At the PBEsol+DMFT level, tetragonal Ga2Mn2YC (P4/mmm) (uniaxially strained by -3% along [100], zero transverse strain) shows a coefficient of the T-linear term in the electronic heat capacity of 44.490 mJ/(mol K²).
According to PBEsol+DMFT, Pd3Tl2SeS (R3m) has a coefficient of the T-linear term in the electronic heat capacity of 8.302 mJ/(mol K²).
According to PBEsol+DMFT, tetragonal PdMo2V3 (P4/mmm) has a coefficient of the T-linear term in the electronic heat capacity of 19.536 mJ/(mol K²).
According to PBEsol+DMFT, Zr6FeGa2 (P-62m) has a coefficient of the T-linear term in the electronic heat capacity of 25.929 mJ/(mol K²).